First-principles data

CdAlGaSe3Te [P1] by r2SCAN+D3(BJ)-ATM (remark: doubtful: it includes the strain energy of another functional's geometry) → enthalpy of mixing ΔH_mix from the P1 end members CdGa2Se3Te and CdAl2Se3Te 2.377 meV per atom